Compound & Symmetry & Theory & Result \\
\hline
SrY3Fe & Pm-3m & r2SCAN meta-GGA & local magnetic moment on Sr 0.06 μ_B; local magnetic moment on Y 0.17 μ_B; local magnetic moment on Fe -1.63 μ_B \\
Pd7Zn & Fm-3m & r2SCAN meta-GGA & single-crystal elastic constant C11 215 GPa; single-crystal elastic constant C12 160 GPa; single-crystal elastic constant C44 76.5 GPa \\